r²SCAN predicts that Ba3O6P in Cm has a net magnetization of 0.00 μB per atom.
HSE predicts that NbCo3Ba4O12 in P1 has a calculated minimum direct band gap of 2.51 eV.
r²SCAN predicts that HfCuGe2 in P4/nmm has a volume of 16.1 A^3/atom.
r²SCAN predicts that Pt2RhCaB in P4/mmm has a Rh 4d orbital occupancy per atom of 8.5, an occupied Rh 4d band center relative to the Fermi level of -2.44 eV, a Pt 5d orbital occupancy per atom of 9.1, an occupied Pt 5d band center relative to the Fermi level of -3.72 eV, a B 2p orbital occupancy per atom of 2.6 and an occupied B 2p band center relative to the Fermi level of -5.28 eV.
vdW-DF3-opt2 gives Mg2SiGeAs4 in I-4 a harmonic average of the effective mass of holes over crystal directions of 0.181 m₀, a highest zone-center phonon frequency of the computed cell of 370.1 1/cm and a MgSiAs2–MgGeAs2 mixing energy (I-42d endmembers as reference) of -0.234 meV atom⁻¹.
r²SCAN+U gives YCoW2O8 in P2 an energy above the convex hull of 38 meV atom⁻¹ and a mass density of 7.48 g/cc.
r²SCAN predicts that ZnTi2N in R-3m has an incompressibility of 151 GPa.
r²SCAN predicts that K4Li2CaSiAs4 in I-42m has a volume of 26.3 A^3/atom.
r²SCAN shifted to the HSE06 gap predicts that Ba2NdPaO6 in Fm-3m has an energy at which direct absorption first reaches 10 per micrometre of 6.44 eV, an α_dir(589 nm) of 0.00 per μm and an ideal PCE at 0.5 μm absorber thickness (direct transitions only) of 0.0 %.
r²SCAN gives tyrrellite (Co2CuSe4) a N(E_F) of 0.48 per eV per atom.
r²SCAN gives MgPd2Au2 in C2/m a volume-normalized absorption cross section of a small nanosphere in water (400–700 nm) of 22 μm²/μm³ and a volume-normalized absorption cross section of a small nanosphere in water (700–1350 nm) of 5.6 μm²/μm³.
HSE predicts that WMoSc2Mg2O8 in C2/m (15 GPa) (remark: not the ground state) has a lowest Γ-point phonon frequency excluding acoustic modes (imaginary reported as negative) of -272.1 1/cm.